Calculated properties

Y<sub>3</sub>Co<sub>3</sub>As<sub>4</sub> (I-43d, no. 220) was studied in DFT-PBE (remark: another spin order may be lower), where its magnetic moment equals 2.23 μB/formula unit.

Within DFT-r2SCAN, Sc<sub>2</sub>Co<sub>2</sub>RuIr (C2/m, no. 12) (remark: another spin order may be lower) is found to have a magnetic moment per formula unit of 3.80 μB.

UMn<sub>2</sub>Ge<sub>2</sub> (I4/mmm, no. 139) was studied in DFT-PBEsol (remark: other calculations of this phase find no net moment), where its magnetic moment equals 5.74 μB/formula unit.

IrCuAu<sub>2</sub>Be<sub>2</sub> (P4/mmm, no. 123) was studied in DFT-r2SCAN, where its net magnetic moment equals 0.00 μB per formula unit.

ThS (thorium monosulfide) (Fm-3m, no. 225) was studied in DFT-PBE, where its magnetic moment equals 0.00 μB per formula unit.

C<sub>2</sub>Cl<sub>6</sub> (hexachloroethane) (R-3, no. 148) was studied in optB86b-vdW, where its total magnetization per formula unit equals 0.00 μB.

HfNiPdZn (P4/nmm, no. 129) was studied in DFT-r2SCAN, where its total magnetic moment equals 0.00 μB per formula unit.

Within r²SCAN+rVV10, Yb<sub>3</sub>SbN (Pm-3m, no. 221) is found to have a magnetic moment of 0.00 μB/formula unit.